Computed values

monoclinic BaGeAs2O8 (C2/m, No. 12), at 300 K | r2SCAN | frequency at 50% cumulative lattice thermal conductivity 68 cm-1 | frequency at 90% cumulative lattice thermal conductivity 322 cm-1
monoclinic VTiO4 (Cm, No. 8), at 300 K | r²SCAN+U | frequency at 50% cumulative lattice thermal conductivity 99 cm-1 | frequency at 90% cumulative lattice thermal conductivity 278 cm-1
matlockite-type praseodymium oxide chloride, at 300 K | r2SCAN | frequency at 50% cumulative lattice thermal conductivity 84 cm-1 | frequency at 90% cumulative lattice thermal conductivity 393 cm-1
rock-salt HfC (Fm-3m), at 300 K | r2SCAN | frequency at 50% cumulative lattice thermal conductivity 139 cm-1 | frequency at 90% cumulative lattice thermal conductivity 189 cm-1